Calculated properties

## tetragonal GaHfTe (P4/nmm)
DFT (PBEsol) results
magnetic moment: 0.00 μB/formula unit

## Ir4ErMg (F-43m, No. 216)
DFT (PBEsol) results
remark: another spin order may be lower
magnetic moment: 2.88 μB/formula unit